With DFT-r2SCAN, we obtain for Cd$_{4}$SnTe$_{5}$ (R$\bar{3}$m) a minimum optical phonon frequency ω$_{min}$ at the Γ point (imaginary modes negative) of 28.09 cm⁻¹.

With PET-MAD-S 1.6 (machine-learned potential), we obtain for TlScCdF6 (P312) (on the lattice of CsScCdF6) a minimum optical phonon frequency ω$_{min}$ at the Γ point (imaginary modes negative) of 34.75 cm⁻¹.

With DFT-PBEsol, we obtain for Ge2Si3 (R-3m) a minimum optical phonon frequency ω$_{min}$ at the Γ point (imaginary modes negative) of 58.19 cm⁻¹, a lattice thermal conductivity at 300 K, averaged over x, y and z of 60.86 W/mK, a phonon thermal conductivity perpendicular to the c-axis at 300 K of 68.87 W/mK and a Tr(κ$_{L}$)/3 at 300 K with zero isotopic mass variance of 71.34 W/mK.

With DFT-PBEsol, we obtain for PbZn$_{3}$Te$_{4}$ (I$\bar{4}$2m) a minimum optical phonon frequency ω$_{min}$ at the Γ point (imaginary modes negative) of 28.32 cm⁻¹.

With DFT-r2SCAN, we obtain for Zn4OTe3 (P-43m) (+1.5% biaxial strain in the (001) plane) a minimum optical phonon frequency ω$_{min}$ at the Γ point (imaginary modes negative) of 62.50 cm⁻¹.

Calculations on Cu$_{2}$HgSiSeTe$_{3}$ (Cm) (-1.2% [100] uniaxial strain) with DFT-r2SCAN yield a minimum optical phonon frequency ω$_{min}$ at the Γ point (imaginary modes negative) of 33.01 cm⁻¹.

With CHGNet 0.3.0 (machine-learned potential), we obtain for SrAlO3 (Pm-3m) (+4.5% shear strain between [110] and [001]) a minimum optical phonon frequency ω$_{min}$ at the Γ point (imaginary modes negative) of 155.5 cm⁻¹.

With DFT-r2SCAN, we obtain for In$_{2}$S$_{2}$Se (Cc) a minimum optical phonon frequency ω$_{min}$ at the Γ point (imaginary modes negative) of 39.96 cm⁻¹, an average ε$_{∞}$ of 5.659 and a zero-frequency electronic refractive index (directional average) of 2.379.

With DFT-PBEsol, we obtain for CaScAg$_{2}$Pb$_{2}$ (P$\bar{3}$m1) (with the lattice vectors of CaScCu$_{2}$Pb$_{2}$) a minimum optical phonon frequency ω$_{min}$ at the Γ point (imaginary modes negative) of 62.50 cm⁻¹.

With DFT-PBEsol, we obtain for YSc3O8 (Cm) (+0.8% biaxial strain in the (010) plane) a minimum optical phonon frequency ω$_{min}$ at the Γ point (imaginary modes negative) of 145.3 cm⁻¹, an average ε$_{∞}$ of 4.737 and a zero-frequency electronic refractive index (directional average) of 2.176.

Calculations on AuCa (Cmcm) with BEEF-vdW (remark: doubtful: it relaxed to a cell whose proportions differ from the given one's by over 8%) yield a minimum optical phonon frequency ω$_{min}$ at the Γ point (imaginary modes negative) of 36.32 cm⁻¹.

With DFT-HSE06, we obtain for Sr$_{2}$NiAuP$_{2}$ (P$\bar{6}$m2) a minimum optical phonon frequency ω$_{min}$ at the Γ point (imaginary modes negative) of 69.30 cm⁻¹.